DFT results

orthorhombic NiCuAsS$_2$ (Cmc2$_1$); r2SCAN; unscreened plasma energy of free electrons: 1.93 eV; least unscreened plasma energy over polarisations: 1.59 eV; lowest plasmon: 21.44 eV; sunlight absorbed by an opaque piece: 51 %; daylight through a 10 nm film: 31 %; width of hyperbolic range: 0.00 eV
monoclinic Pd$_4$Sr$_3$Ge$_2$ (C2/m); r2SCAN; unscreened plasma energy of free electrons: 3.22 eV; least unscreened plasma energy over polarisations: 1.75 eV; lowest plasmon: 10.91 eV; sunlight absorbed by an opaque piece: 47 %; daylight through a 10 nm film: 39 %; width of hyperbolic range: 0.00 eV
orthorhombic GaRu$_4$Ti$_3$ (Pmmm); r2SCAN; unscreened plasma energy of free electrons: 4.02 eV; least unscreened plasma energy over polarisations: 3.25 eV; lowest plasmon: 12.74 eV; sunlight absorbed by an opaque piece: 45 %; daylight through a 10 nm film: 11 %; width of hyperbolic range: 0.01 eV
TaCo2Zn (Fm-3m); r2SCAN; unscreened plasma energy of free electrons: 3.73 eV; lowest plasmon: 16.66 eV; sunlight absorbed by an opaque piece: 48 %; daylight through a 10 nm film: 17 %; mean interband ε2 from 800 to 2500 nm: 17
LaRuPtGa2 (P4/nmm); r2SCAN; unscreened plasma energy of free electrons: 3.64 eV; least unscreened plasma energy over polarisations: 2.93 eV; lowest plasmon: 12.99 eV; plasmonic quality −ε1/ε2 at 633 nm: 0.16; sunlight absorbed by an opaque piece: 41 %; daylight through a 10 nm film: 25 %
orthorhombic HfBa$_2$As$_3$ (Cmcm); r2SCAN+rVV10; unscreened plasma energy of free electrons: 2.76 eV; least unscreened plasma energy over polarisations: 0.41 eV; lowest plasmon: 10.63 eV; sunlight absorbed by an opaque piece: 64 %; daylight through a 10 nm film: 48 %; width of hyperbolic range: 0.72 eV
hexagonal Al$_3$NiSc$_2$ (P6$_3$/mmc); r2SCAN; unscreened plasma energy of free electrons: 2.81 eV; least unscreened plasma energy over polarisations: 2.49 eV; lowest plasmon: 16.00 eV; sunlight absorbed by an opaque piece: 44 %; daylight through a 10 nm film: 23 %; width of hyperbolic range: 0.00 eV
tetragonal IrYbGe$_3$ (I4mm); r2SCAN; unscreened plasma energy of free electrons: 3.55 eV; least unscreened plasma energy over polarisations: 3.31 eV; lowest plasmon: 17.54 eV; plasmonic quality −ε1/ε2 at 633 nm: 0.36; sunlight absorbed by an opaque piece: 42 %; daylight through a 10 nm film: 28 %
tetragonal GaCo$_2$Mg (P4/mmm); r2SCAN; unscreened plasma energy of free electrons: 4.11 eV; least unscreened plasma energy over polarisations: 3.91 eV; lowest plasmon: 16.57 eV; plasmonic quality −ε1/ε2 at 633 nm: 0.10; sunlight absorbed by an opaque piece: 45 %; daylight through a 10 nm film: 24 %
rhombohedral ZnSbF$_6$ (R$\bar{3}$); r2SCAN; unscreened plasma energy of free electrons: 2.10 eV; least unscreened plasma energy over polarisations: 1.96 eV; lowest plasmon: 1.43 eV; interband onset: 3.86 eV; width of clear window above plasmon: 2.43 eV; sunlight absorbed by an opaque piece: 77 %
C14 Mg$_2$Lu (P6$_3$/mmc); r2SCAN; unscreened plasma energy of free electrons: 3.94 eV; least unscreened plasma energy over polarisations: 3.86 eV; lowest plasmon: 11.87 eV; plasmonic quality −ε1/ε2 at 633 nm: 0.70; sunlight absorbed by an opaque piece: 29 %; daylight through a 10 nm film: 37 %
hexagonal Ga$_2$Pt$_3$Mg (P6/mmm); r2SCAN; unscreened plasma energy of free electrons: 5.97 eV; least unscreened plasma energy over polarisations: 3.46 eV; lowest plasmon: 13.30 eV; plasmonic quality −ε1/ε2 at 633 nm: 0.39; sunlight absorbed by an opaque piece: 35 %
hexagonal NiYP (P6$_3$/mmc); r2SCAN; unscreened plasma energy of free electrons: 3.92 eV; least unscreened plasma energy over polarisations: 2.90 eV; lowest plasmon: 16.99 eV; sunlight absorbed by an opaque piece: 53 %; daylight through a 10 nm film: 43 %; width of hyperbolic range: 0.00 eV
orthorhombic InCu$_3$Sr$_2$ (Fmmm); r2SCAN; unscreened plasma energy of free electrons: 4.11 eV; least unscreened plasma energy over polarisations: 2.30 eV; lowest plasmon: 6.03 eV; plasmonic quality −ε1/ε2 at 633 nm: 1.3; sunlight absorbed by an opaque piece: 33 %; daylight through a 10 nm film: 46 %
rhombohedral Ga$_{12}$InAg$_6$ (R$\bar{3}$m); r2SCAN; unscreened plasma energy of free electrons: 4.98 eV; least unscreened plasma energy over polarisations: 4.76 eV; lowest plasmon: 12.81 eV; plasmonic quality −ε1/ε2 at 633 nm: 1.2; sunlight absorbed by an opaque piece: 19 %; daylight through a 10 nm film: 14 %
BiMg2O4 (C2/m); r2SCAN; unscreened plasma energy of free electrons: 1.75 eV; least unscreened plasma energy over polarisations: 0.42 eV; lowest plasmon: 1.36 eV; interband onset: 2.30 eV; width of clear window above plasmon: 0.94 eV; sunlight absorbed by an opaque piece: 81 %